First-principles data

cubic Pt7Al (space group Fm-3m, no. 225) was studied in GFN1-xTB (tight binding), where its unit cell volume (32 atoms) equals 521.0 Å³.
trigonal LiInTe2 (space group P-3m1, no. 164) was studied in PET-OMat-S (machine-learned potential), where its volume of the unit cell equals 112.0 Å³, its number of formula units Z equals 1 and its volume per atom equals 28.00 Å³.
chalcopyrite TlCuSe2 was studied in optB88-vdW, where its unit-cell volume equals 425.8 Å³ and its number of formula units Z equals 4.
Within GGA-PBEsol, cubic LaPdCdCu (space group F-43m, no. 216) is found to have a volume of the conventional unit cell of 322.0 Å³ and a number of formula units Z of 4.
Within GGA-PBEsol, trigonal Ga2InNSb2 (space group P3m1, no. 156) is found to have a cell volume V of 145.1 Å³, a number of formula units Z of 1 and a volume per atom of 24.19 Å³.
Within r2SCAN meta-GGA, BaSr2Mn2Si4O14 (space group C2) is found to have a cell volume of 588.8 Å³ and a number of atoms in the cell of 46.
Within r2SCAN meta-GGA, Ba3LaAl8 (space group Pmma) is found to have a cell volume (Z = 2) of 634.1 Å³.
orthorhombic Ca2ZrO4 (space group Cmc21, no. 36) was studied in r2SCAN meta-GGA, where its unit-cell volume (Z = 4) equals 371.0 Å³ and its volume per atom equals 13.25 Å³.
monoclinic La2Sc4Bi2S (space group Cm, no. 8) was studied in GGA-PBEsol, where its unit cell volume equals 468.3 Å³ and its number of formula units Z equals 2.
tetragonal GeBiSbTe4 (space group I-4m2, no. 119) was studied in PET-OMat-S (machine-learned potential), where its volume of the conventional unit cell (14 atoms) equals 464.4 Å³.
tetragonal CoSc2 (space group I4/mcm, no. 140) was studied in SevenNet-0 (machine-learned potential), where its unit cell volume (12 atoms) equals 224.3 Å³ and its volume per atom equals 18.69 Å³.
tetragonal Zn2SnSe4 (space group I-42m, no. 121) was studied in r²SCAN+rVV10, where its conventional cell volume (Z = 2) equals 352.8 Å³.
Within PET-OMat-S (machine-learned potential), cubic ScHfIrCo (space group F-43m, no. 216) is found to have a unit cell volume (Z = 4) of 265.3 Å³.
Within r2SCAN meta-GGA, Tl2Cu2PuS4 (space group C2/m) is found to have a conventional cell volume (18 atoms) of 407.2 Å³ and a volume per atom of 22.62 Å³.
Within MACE-MPA-0 (machine-learned potential), HgZn6Te7 (space group I-4m2) is found to have a cell volume V of 862.3 Å³ and a number of formula units Z of 2.
Within SOGGA, hexagonal LiAuSi2 (space group P-6m2, no. 187) is found to have a unit cell volume (Z = 1) of 113.8 Å³.
LaAlNb2O8 (space group Cm) was studied in r2SCAN meta-GGA, where its cell volume (24 atoms) equals 347.3 Å³.
orthorhombic Pb2Ta2O7 (space group Cmc21, no. 36) was studied in HSE06 hybrid DFT, where its unit cell volume (44 atoms) equals 626.6 Å³.
Within rev-vdW-DF2, Sb2S2Se (space group R-3m) is found to have a volume of the conventional unit cell (hexagonal axes, Z = 3) of 378.6 Å³.
Within PET-OMAD-S (machine-learned potential), monoclinic Nb3AsP2 (space group C2, no. 5) is found to have a unit-cell volume (24 atoms) of 386.8 Å³ and a volume per atom of 16.12 Å³.
Within GGA-PBEsol, BaSrMn4O6 (space group C2/m) is found to have a unit-cell volume of 335.6 Å³ and a number of formula units Z of 2.
orthorhombic BaMn2OTe2 (space group Pmmn, no. 59) was studied in r²SCAN+rVV10, where its volume of the unit cell equals 327.5 Å³ and its number of atoms in the cell equals 12.
Within GGA-PBEsol, zinc-blende BAs is found to have a unit cell volume (Z = 4) of 109.3 Å³ and a volume per atom of 13.66 Å³.
monoclinic AcCrSbO6 (space group Cc, no. 9) was studied in r²SCAN+U, where its conventional cell volume (Z = 4) equals 501.1 Å³.
Within PET-OMAD-S (machine-learned potential), tetragonal YTi2S4I (space group P4/mmm, no. 123) is found to have a volume of the unit cell of 197.2 Å³, a number of formula units Z of 1 and a volume per atom of 24.66 Å³.
Within optB88-vdW, purple plague (AuAl2) (space group Fm-3m) is found to have a cell volume V of 221.7 Å³ and a number of formula units Z of 4.
Within r²SCAN+D4, trigonal Nb2Se3S (space group P3m1, no. 156) is found to have a cell volume V of 132.9 Å³ and a number of formula units Z of 1.
Within GGA-PBEsol, trigonal AgBiTe2 (space group P3m1, no. 156) is found to have a unit-cell volume of 127.2 Å³ and a number of atoms in the cell of 4.
rhombohedral Zr4CN3 (space group R-3m, no. 166) was studied in OFR2, where its unit-cell volume (hexagonal axes) equals 293.3 Å³ and its number of atoms in the cell equals 24.
Within r²SCAN+D4, monoclinic ZrI3 (space group C2/c, no. 15) is found to have a unit cell volume (Z = 8) of 1237 Å³.
hexagonal ZrTiN2S (space group P63mc, no. 186) was studied in HSE06 hybrid DFT, where its volume of the conventional unit cell equals 132.1 Å³, its number of atoms in the cell equals 10 and its volume per atom equals 13.21 Å³.
NaCl-type ZrS was studied in r2SCAN meta-GGA, where its cell volume V (8 atoms) equals 142.6 Å³.